Calculations on Hf5Pd3 (space group P4/mmm) with DFT-PBEsol yield a unit cell volume (Z = 1) of 148.0 Å³.

With PBE+D4, we obtain for Al2In2NAs2Sb (space group Pmm2) a unit cell volume of 183.3 Å³ and a number of atoms in the cell of 8.

With DFT-HSE06, we obtain for BaSrZn2O4 (space group Amm2) a unit cell volume of 235.0 Å³ and a number of formula units Z of 2.

With DFT-r2SCAN, we obtain for Na3SrO (space group P4/nmm) a unit cell volume of 572.4 Å³ and a number of formula units Z of 4.

Calculations on KGa6 (space group Pm-3m) with DFT (LDA) yield a unit cell volume of 210.9 Å³, a number of atoms in the cell of 7 and a volume per atom of 30.13 Å³.

Calculations on cubic perovskite strontium zirconate with DFT-PBE yield a unit cell volume of 72.25 Å³, a number of atoms in the cell of 5 and a volume per atom of 14.45 Å³.

With PET-MAD-S 1.6+D3(BJ) (machine-learned potential), we obtain for fluorite magnesium fluoride a unit cell volume (Z = 4) of 117.7 Å³ and a volume per atom of 9.804 Å³.

Calculations on C15 ZrMo2 (space group Fd-3m) with PET-MAD (a learned potential that was trained on r²SCAN), at its own relaxed structure and not DFT's yield a unit cell volume (24 atoms) of 440.6 Å³ and a volume per atom of 18.36 Å³.

With SevenNet-l3i5 (machine-learned potential), we obtain for Mg4ZrAg5 (space group P4/mmm) a unit cell volume of 188.2 Å³ and a number of formula units Z of 1.

Calculations on CdZnSeTe (space group Pmm2) with PET-OMat-S (machine-learned potential) yield a unit cell volume (4 atoms) of 118.7 Å³.

With r²SCANh, we obtain for beta-Ga2Se3 (space group Cc) a unit cell volume (Z = 4) of 502.0 Å³.

With DFT-r2SCAN, we obtain for Y2Rh3Ge (space group P63/mmc) a unit cell volume (Z = 2) of 211.8 Å³ and a volume per atom of 17.65 Å³.

With rev-vdW-DF2, we obtain for MoOI4 (space group P1) a unit cell volume of 180.7 Å³, a number of formula units Z of 1 and a volume per atom of 30.12 Å³.

With DFT-r2SCAN, we obtain for CoIr7 (space group Fm-3m) a unit cell volume (Z = 4) of 446.4 Å³.

Calculations on Ag4Cd2Si2SeSTe6 (space group P1) with DFT-PBEsol yield a unit cell volume (16 atoms) of 456.5 Å³.

Calculations on CuAl2Se3I (space group Cm) with DFT-PBEsol yield a unit cell volume of 345.4 Å³ and a number of formula units Z of 2.

Calculations on fluorite-type platinum dialuminide (space group Fm-3m) with PET-OMAD-S (machine-learned potential) yield a unit cell volume (Z = 4) of 204.9 Å³.

With BEEF-vdW, we obtain for ferroelectric lithium tantalate (space group R3c) a unit cell volume (hexagonal axes) of 325.2 Å³ and a number of formula units Z of 6.

With r²SCAN+D3(BJ)-ATM, we obtain for YInOSe2 (space group P4/nmm) a unit cell volume of 209.9 Å³ and a number of atoms in the cell of 10.

With r²SCAN+rVV10, we obtain for KCuSe (space group P63/mmc) a unit cell volume of 141.2 Å³, a number of formula units Z of 2 and a volume per atom of 23.54 Å³.

Calculations on Sc7Ga(AsO4)8 (space group P-4m2) with DFT-r2SCAN yield a unit cell volume of 547.7 Å³ and a number of formula units Z of 1.

Calculations on BaCuGa3 (space group I4mm) with r²SCAN+SOC yield a unit cell volume (10 atoms) of 212.7 Å³.

With DFT-r2SCAN, we obtain for AgSn2InTe4 (space group P2/m) a unit cell volume of 235.9 Å³, a number of formula units Z of 1 and a volume per atom of 29.48 Å³.

With DFT (LDA), we obtain for NbOF2 (space group P4/mmm) a unit cell volume (Z = 1) of 62.18 Å³.